Calculated properties

Crystal	Symmetry	Functional	Mean net atomic charge of Au from Bader analysis [e]
Ti5Au	No. 65	r2SCAN meta-GGA	-2.41